α-quartz silica (space group P3221), O self-interstitial complexed with Hf on the Si site | HSE06 | binding energy (energy released on pairing) for Hf_Si^{0} + O_i^{+1} + h⁺ ⇌ (Hf_Si-O_i)^{+2}: 1.79 eV | binding energy (energy released on pairing) for Hf_Si^{0} + O_i^{0} ⇌ (Hf_Si-O_i)^{0}: 0.32 eV | binding energy (energy released on pairing) for Hf_Si^{0} + O_i^{-1} ⇌ (Hf_Si-O_i)^{-1}: 0.90 eV | binding energy (energy released on pairing) for Hf_Si^{0} + O_i^{-2} ⇌ (Hf_Si-O_i)^{-2}: 1.11 eV
monoclinic hafnia (space group P21/c), F interstitial defect complexed with Si on the Hf site | r2SCAN (remark: some electrons of Si_Hf–F_i(-3) may be the host's own; Si_Hf–F_i can rearrange into a lower defect; some electrons of Si_Hf(-2) may be the host's own; F_i can rearrange into a lower defect) | binding energy (energy released on pairing) for Si_Hf^{-2} + F_i^{-1} ⇌ (Si_Hf-F_i)^{-3}: 0.05 eV
monoclinic IGZO (InGaZnO4) (space group P2/m), In vacancy complexed with W on the In site, an ordered alloy | PBE0 (remark: W_In(+3) may not be converged) | binding energy (energy released on pairing) for W_In^{+3} + V_In^{-1} ⇌ (W_In-V_In)^{+2}: 2.14 eV | binding energy (energy released on pairing) for W_In^{+3} + V_In^{-2} ⇌ (W_In-V_In)^{+1}: 3.12 eV | binding energy (energy released on pairing) for W_In^{+3} + V_In^{-3} ⇌ (W_In-V_In)^{0}: 3.73 eV
beta-Si3N4 (space group P63/m), C on Si's site next to Ti on Si's site | HSE06 (remark: some electrons of C_Si–Ti_Si(-4) may be the host's own; C_Si–Ti_Si(-4) may not be converged) | binding energy (energy released on pairing) for C_Si^{-2} + Ti_Si^{-2} ⇌ (C_Si-Ti_Si)^{-4}: -0.14 eV
wurtzite ZnO (space group P63mc), N on O's site next to S on O's site | r2SCAN (remark: N_O–S_O can rearrange into a lower defect) | binding energy (energy released on pairing) for N_O^{+1} + S_O^{0} ⇌ (N_O-S_O)^{+1}: 0.18 eV | binding energy (energy released on pairing) for N_O^{0} + S_O^{0} ⇌ (N_O-S_O)^{0}: 0.19 eV | binding energy (energy released on pairing) for N_O^{-1} + S_O^{0} ⇌ (N_O-S_O)^{-1}: 0.00 eV
cubic scandia (space group Ia-3), H interstitial defect complexed with Si on the Sc site | PBE0 | binding energy (energy released on pairing) for Si_Sc^{+1} + H_i^{+1} ⇌ (Si_Sc-H_i)^{+2}: 0.17 eV | binding energy (energy released on pairing) for Si_Sc^{+1} + H_i^{-1} ⇌ (Si_Sc-H_i)^{0}: 0.31 eV | binding energy (energy released on pairing) for Si_Sc^{-1} + H_i^{-1} ⇌ (Si_Sc-H_i)^{-2}: -0.45 eV
monoclinic gallium(III) oxide, Ti on the Ga site complexed with F on the O site | r2SCAN | binding energy (energy released on pairing) for F_O^{+1} + Ti_Ga^{+1} ⇌ (F_O-Ti_Ga)^{+2}: -0.59 eV | binding energy (energy released on pairing) for F_O^{+1} + Ti_Ga^{0} ⇌ (F_O-Ti_Ga)^{+1}: 0.04 eV
4H-SiC (space group P63mc), As on Si's site next to a vacancy of C | HSE06 | binding energy (energy released on pairing) for As_Si^{+1} + V_C^{+2} ⇌ (As_Si-V_C)^{+3}: -0.23 eV | binding energy (energy released on pairing) for As_Si^{+1} + V_C^{+1} ⇌ (As_Si-V_C)^{+2}: 0.70 eV | binding energy (energy released on pairing) for As_Si^{+1} + V_C^{0} ⇌ (As_Si-V_C)^{+1}: 1.59 eV | binding energy (energy released on pairing) for As_Si^{+1} + V_C^{-1} ⇌ (As_Si-V_C)^{0}: 2.27 eV | binding energy (energy released on pairing) for As_Si^{+1} + V_C^{-2} ⇌ (As_Si-V_C)^{-1}: 2.61 eV
alpha-aluminum oxide (space group R-3c), Zn on the Al site complexed with C on the Al site | r2SCAN | binding energy (energy released on pairing) for C_Al^{+2} + Zn_Al^{+1} ⇌ (C_Al-Zn_Al)^{+3}: -0.14 eV | binding energy (energy released on pairing) for C_Al^{+2} + Zn_Al^{0} ⇌ (C_Al-Zn_Al)^{+2}: 0.52 eV | binding energy (energy released on pairing) for C_Al^{+1} + Zn_Al^{0} ⇌ (C_Al-Zn_Al)^{+1}: 0.56 eV | binding energy (energy released on pairing) for C_Al^{+1} + Zn_Al^{-1} ⇌ (C_Al-Zn_Al)^{0}: 0.82 eV | binding energy (energy released on pairing) for C_Al^{0} + Zn_Al^{-1} ⇌ (C_Al-Zn_Al)^{-1}: 0.37 eV | binding energy (energy released on pairing) for C_Al^{-1} + Zn_Al^{-1} ⇌ (C_Al-Zn_Al)^{-2}: -0.03 eV
bixbyite In2O3 (space group Ia-3), Mg on In's site next to Zr on In's site | HSE06 | binding energy (energy released on pairing) for Fermi level in the middle of the gap: 0.48 eV | binding energy (energy released on pairing) for Fermi level at the conduction band minimum: 0.48 eV | binding energy (energy released on pairing) for neutral defects: 2.32 eV
fluorite calcium fluoride, F self-interstitial complexed with the Ca vacancy | HSE06 (remark: v_Ca–F_i(-3) may not be converged) | binding energy (energy released on pairing) for Fermi level in the middle of the gap: -0.78 eV | binding energy (energy released on pairing) for Fermi level at the conduction band minimum: -0.78 eV
alpha-germanium, F interstitial defect complexed with substitutional S | HSE06 | binding energy (energy released on pairing) for Fermi level at the valence band maximum: 0.94 eV | binding energy (energy released on pairing) for Fermi level in the middle of the gap: 1.10 eV | binding energy (energy released on pairing) for Fermi level at the conduction band minimum: 0.45 eV | binding energy (energy released on pairing) for neutral defects: 1.18 eV
quartz-type germania, O vacancy complexed with F on the O site | HSE06 (remark: F_O–v_O(+3) may not be converged) | binding energy (energy released on pairing) for Fermi level at the host's own trapped hole's level: -0.45 eV
α-SnO (space group P4/nmm), N on O's site next to a vacancy of Sn | r2SCAN | binding energy (energy released on pairing) for N_O^{-1} + V_Sn^{-2} ⇌ (N_O-V_Sn)^{-3}: -1.09 eV
α-gallium nitride, Sc on the Ga site complexed with Cd on the Ga site | r2SCAN | binding energy (energy released on pairing) for Cd_Ga^{0} + Sc_Ga^{0} ⇌ (Cd_Ga-Sc_Ga)^{0}: 0.02 eV | binding energy (energy released on pairing) for Cd_Ga^{-1} + Sc_Ga^{0} ⇌ (Cd_Ga-Sc_Ga)^{-1}: 0.06 eV
c-silicon, Mn interstitial defect complexed with substitutional Ga | HSE06 | binding energy (energy released on pairing) for Fermi level at the valence band maximum: 1.13 eV | binding energy (energy released on pairing) for Fermi level in the middle of the gap: 0.97 eV | binding energy (energy released on pairing) for Fermi level at the conduction band minimum: 0.47 eV | binding energy (energy released on pairing) for neutral defects: 1.61 eV
HZO (HfZrO4) (space group Pc), Mg on the Hf site complexed with Al on the Zr site, an ordered alloy | r2SCAN (remark: the host may rearrange around Al_Zr–Mg_Hf(0); Al_Zr–Mg_Hf can rearrange into a lower defect; the host may rearrange around Mg_Hf(0)) | binding energy (energy released on pairing) for Al_Zr^{0} + Mg_Hf^{0} ⇌ (Al_Zr-Mg_Hf)^{0}: 1.12 eV
cubic Y2O3 (space group Ia-3), Ge on Y's site next to a vacancy of O | HSE06 (remark: some electrons of Ge_Y(-3) may be the host's own) | binding energy (energy released on pairing) for Fermi level at the conduction band minimum: 1.61 eV
zinc-blende AlAs (space group F-43m), vacancy of As next to interstitial H | r2SCAN | binding energy (energy released on pairing) for V_As^{+1} + H_i^{+1} ⇌ (V_As-H_i)^{+2}: 1.55 eV | binding energy (energy released on pairing) for V_As^{+1} + H_i^{-1} ⇌ (V_As-H_i)^{0}: 1.85 eV | binding energy (energy released on pairing) for V_As^{0} + H_i^{-1} ⇌ (V_As-H_i)^{-1}: 1.44 eV | binding energy (energy released on pairing) for V_As^{-1} + H_i^{-1} ⇌ (V_As-H_i)^{-2}: 0.85 eV